NbB2 (space group R-3m) was studied in r²SCAN, where its magnetic moment per formula unit equals 0.00 μB.
BaAl2 (space group Fd-3m) was studied in r²SCAN, where its total spin moment per formula unit equals 0.00 μB.
Within r2SCAN+rVV10, La2Ru2I (space group P-6m2) (remark: the magnetic order is undecided) is found to have a net moment of 1.32 μB/formula unit.
Within r2SCAN+rVV10, RuBr2F6 (space group P-1) is found to have a net magnetic moment of 0.00 μB/formula unit.
AuCu3-type USn3 was studied in DFT-LDA (remark: not the ground state; doubtful: a missing or small moment may come from starting with too little spin, or none), where its M_tot per f.u. equals 0.00 Bohr magnetons.
Within r²SCAN, Ca2N2I (space group C2/c) is found to have a net magnetic moment of 0.00 μB/formula unit.
Within r²SCAN, Zr3SnO7 (space group P2_1) is found to have a total magnetic moment per formula unit of 0.00 μB.
SrCd2O3 (space group P-3m1) was studied in r²SCAN, where its net magnetic moment equals 0.00 μB/formula unit.
Within r2SCAN+U, CuMg24Ni7O32 (space group P4/mmm) is found to have a magnetic moment of 1.00 μB per formula unit.
Within r2SCAN+rVV10, CsAuBr3 (space group Pm-3m) is found to have a M_tot per f.u. of 0.00 Bohr magnetons.
Within r2SCAN+rVV10, CaPd5SiAs2 (space group Cmcm) is found to have a magnetic moment of 0.00 μB per formula unit.
Within HSE, LiCu2SbS4 (space group I-42m) is found to have a total magnetic moment of 0.00 μB per formula unit.
Ti6MnSn2 (space group P-62m) was studied in r²SCAN, where its net magnetic moment equals 0.00 μB/formula unit.
Within r²SCAN, Cu5GaO4 (space group P-3m1) is found to have a magnetic moment of 0.00 μB per formula unit.
Within GGA-PBEsol, NaMnH4 (space group Cmmm) (remark: another spin order may be lower) is found to have a magnetic moment of 2.80 μB/formula unit.
MnP-type NiSi was studied in r2SCAN+rVV10, where its magnetic moment equals 0.00 μB per formula unit.
LiIrF6 (space group R-3) was studied in r²SCAN, where its magnetic moment equals 0.00 μB/formula unit.
Mn4Nb2O9 (space group P-3c1) was studied in r²SCAN, where its total moment μ_tot equals 0.00 μB per formula unit.
Lu4O4NCl (space group P-3m1) was studied in GGA-PBE, where its magnetic moment equals 0.00 μB/formula unit.
Within rev-vdW-DF2, LiSbS2 (space group C2/c) is found to have a magnetic moment per formula unit of 0.00 μB.
Ca4Zn3Al (space group Pmm2) was studied in r²SCAN, where its magnetic moment equals 0.00 μB/formula unit.
Within r²SCAN, Al3TiN4 (space group Pm-3m) is found to have a net magnetic moment of 0.22 μB/formula unit.
Within r²SCAN, SrAu2Al (space group Pnma) is found to have a M_tot per f.u. of 0.00 Bohr magnetons.
Within r2SCAN+rVV10, Na2Sn2Se3 (space group I2_13) is found to have a net magnetic moment of 0.00 μB per formula unit.
Ga3Te2Se (space group C2/m) was studied in r²SCAN, where its total magnetic moment per formula unit equals 0.00 μB.
CsCuCdCl6 (space group P312) was studied in r2SCAN+rVV10, where its total spin moment per formula unit equals 0.00 μB.
Ba2ThGeO6 (space group Fm-3m) was studied in r²SCAN, where its total magnetic moment per formula unit equals 0.00 μB.
Within r2SCAN+rVV10, AgBe2AlTe4 (space group I-4) is found to have a M_tot per f.u. of 0.00 Bohr magnetons.
Na2Cu2ZnTe3 (space group P6_3mc) was studied in r²SCAN, where its total spin moment equals 0.00 μB/formula unit.
ScTaCo2BiSb (space group I-4) was studied in r²SCAN, where its M_tot per f.u. equals 0.00 Bohr magnetons.
Within r²SCAN, Cd(OH)F (space group P2_12_12_1) is found to have a total spin moment of 0.00 μB per formula unit.
stannite Ag2ZnSnTe4 was studied in r2SCAN+rVV10, where its magnetic moment equals 0.00 μB per formula unit.